AlSiCN (space group P3m1) | HSE06 | calculated Eg 4.09 eV
Cs₃Pm₂TbSe₆ (space group C2/m) | HSE06 (remark: 4f levels left out) | calculated Eg 2.56 eV
CrHfTiO6 (space group P42nm) | HSE06 | calculated Eg 1.72 eV
Ba₃Fe₂SnO₉ (space group P3̄m1) | HSE06 | calculated Eg 0.00 eV
HgBe₁₅Se₈S₈ (space group Fmm2) | r2SCANh | calculated Eg 3.39 eV
Pt5Zn4Ga (space group P4/mmm) | HSE06 | calculated Eg 0.00 eV
Zr₈FeNiCo₂ (space group P422) | PBEsol+DMFT | calculated Eg 0.00 eV
InGa₅BAs₇ (space group R3m), uniaxial strain ∥ [0001]: +1.5% | r2SCAN+rVV10 | calculated Eg 0.00 eV
MgTiF6 (space group R-3) | evGW0@r2SCAN | calculated Eg 10.04 eV
TlCoUSe₃ (space group Cmcm) | HSE06 | calculated Eg 1.71 eV
Cu2FeSnSe4 (space group I-42m) | HSE06 | calculated Eg 1.03 eV; vs expt.: Cu2FeSnSe4 (stannite, I-42m): optical gap 1.05 eV (approximate, film grown at 350 C, UV-visible spectrophotometry)
FrK₄H₅ (space group C2/m) | HSE06 | calculated Eg 3.72 eV
Sr₄HfPbO₈ (space group P2/m) | HISS+SOC | calculated Eg 4.32 eV
Au₂Cu₂TiS₄ (space group I4̄2m) | v2-sregTM | calculated Eg 0.92 eV
(101)-oriented Mg₂Rh₃In surface (space group P4/mmm), t_film = 11.9 Å | rev-vdW-DF2 | calculated Eg 0.00 eV
ZnMnF6 (space group R-3) | HSE06 | calculated Eg 4.86 eV